{"compound": "CaV2O6 (calcium metavanadate)", "space_group": "No. 12", "method": "r2SCAN", "elastic modulus c46 [GPa]": 19.9}
{"compound": "MnCu5Ge2", "space_group": "No. 123", "method": "r2SCAN", "logarithmic volume derivative of the magnetic moment": 0.62, "bulk modulus [GPa]": 128}
{"compound": "K3Au3H4F2", "space_group": "Cm", "method": "PBEsol", "direction-averaged optical dielectric constant": 3.422, "direction-averaged n(0)": 1.850}
{"compound": "GaUI4", "space_group": "C2/m", "method": "HSE06", "calculated bandgap energy [eV]": 1.72}
{"compound": "RuIr2", "space_group": "Immm", "method": "r2SCAN", "electronic density of states N(E_F) with SO coupling [per eV per atom]": 0.87, "cohesion energy calculated with SO coupling [eV/atom]": 6.34}
{"compound": "CsSn", "space_group": "No. 218", "system": "119Sn Mössbauer effect", "method": "r2SCAN", "⟨δ⟩ relative to CaSnO3 or SnO2 [mm/s]": 2.27}
{"compound": "Ba2Hf3O8", "space_group": "No. 12", "system": "point defect Va_O, Wyckoff 8j, x = 0.09, y = 0.22, z = 0.89", "method": "DD-RSH-CAM", "(−1/−2) thermodynamic transition level above the valence band edge [eV]": 7.10, "(−1/−2) thermodynamic transition level below the conduction band edge [eV]": 0.16}
{"compound": "LaC6N9", "space_group": "Cmcm", "system": "(021) surface, ending in N over 2 C, 2 N, N and 2 C", "method": "r2SCAN", "surface energy per unit area [J m⁻²]": 0.11}
{"compound": "Zr2RhZn3", "space_group": "No. 166", "method": "r2SCAN", "logarithmic volume derivative of the magnetic moment": 2.39, "bulk modulus [GPa]": 134}
{"compound": "Y2S2Se", "space_group": "No. 12", "method": "SOGGA11", "atomic volume [Å³ per atom]": 27.8}
{"compound": "Sr3Pd2Ag2Ge4", "space_group": "Immm", "method": "r2SCAN", "atomic volume [Å³ per atom]": 23.0}
{"compound": "MnRhIr3", "space_group": "Cm", "method": "r2SCAN", "elastic modulus c11 [GPa]": 509, "elastic modulus c12 [GPa]": 192, "elastic modulus c13 [GPa]": 124, "elastic modulus c22 [GPa]": 459, "elastic modulus c23 [GPa]": 190, "elastic modulus c33 [GPa]": 534}
{"compound": "Ba2IrO5", "space_group": "No. 62", "system": "evaluated at temperature T = 300 K", "method": "r2SCAN", "median heat-carrier speed in the most thermally conductive direction [km s⁻¹]": 1.7, "median τ_ph (heat carriers, highest-κ direction) [ps]": 4.6}
{"compound": "Ba3In(BO3)3(11-20) surface", "space_group": "No. 148", "system": "top layer a half layer of Ba2O2, then Ba, from the bulk band edges", "method": "HSE06", "surface ionization potential (IP) [eV]": 4.56}
{"compound": "Ag2Cu2TeO6", "space_group": "C2/m", "method": "HSE06", "magnitude of the largest Cu magnetic moment within atomic spheres [μ_B]": 0.74, "magnitude of the largest O magnetic moment within atomic spheres [μ_B]": 0.11}
{"compound": "B3 beryllium telluride", "system": "ε_biax = +1% in the (111) plane", "method": "PET-OMAD-S+D3(BJ) (machine-learned potential)", "atomic volume [Å³ per atom]": 21.6}
{"compound": "Ra3SiO5", "space_group": "No. 140", "method": "r2SCAN", "electron mass m* in the basal (ab) plane [m0]": 0.33, "electron m* (∥ c) [m0]": 0.30}
{"compound": "FeIn2Te4", "space_group": "No. 82", "method": "r²SCAN+rVV10", "shear modulus [GPa]": 15.3, "Young's modulus [GPa]": 39.2, "ν": 0.28, "volumetric mass density [g/cm^3]": 5.65, "bulk modulus [GPa]": 29.6, "A^U": 1.1}
{"compound": "a-In0.31Sn0.27Ga0.23Zn0.19O1.54", "method": "r²SCAN+rVV10", "remark": "a learned potential made the glass", "minimum thermal conductivity at 300 K (Cahill-Pohl model) [W/(m·K)]": 0.95, "high-temperature minimum thermal conductivity (Cahill model) [W/(m·K)]": 1.1, "longitudinal acoustic velocity [km s⁻¹]": 5.12, "transverse speed of sound [km s⁻¹]": 2.59}
{"compound": "C14H14IN3O2", "space_group": "P-1", "method": "r²SCAN+rVV10", "hull distance [meV/atom]": 366, "E_coh per atom [eV/atom]": 4.77, "volumetric mass density [g/cm^3]": 1.81, "formation energy with SOC [eV/atom]": 0.001}
{"compound": "Sr2Pt4GaGe3", "space_group": "P-4m2", "method": "r2SCAN", "optical absorption per unit volume of a small spherical particle in water between 400 and 700 nm [μm²/μm³]": 29, "optical absorption per unit volume of a small spherical particle in water between 700 and 1350 nm [μm²/μm³]": 5.5}
{"compound": "Pt3Zn2", "system": "(0001) film, about 11 Å thick ({111} on the underlying cubic axes), with Rh for the outermost Pt", "method": "WC", "D(E) averaged from about 0.2 eV below to about 0.2 eV above E_F [states/eV per atom]": 0.919}
{"compound": "Ta2Co", "space_group": "No. 140", "system": "ε_biax = -3% in the (001) plane", "method": "EAM (force field)", "strain energy E_s [meV/atom]": 21.06, "mean in-plane stress (negative in compression) [GPa]": -6.921}
{"compound": "Ag2GeTeSe2", "space_group": "No. 36", "method": "r2SCAN", "calculated bandgap energy [eV]": 0.41}